Computed values

* Na2Mg2SbBi (space group P4mm): vdW-DF volume of the unit cell (6 atoms) 177.8 Å³
* Na₂O (space group Fd-3m): PET-OMAD-S+D3(BJ) (machine-learned potential) volume of the unit cell 959.1 Å³, number of atoms in the cell 24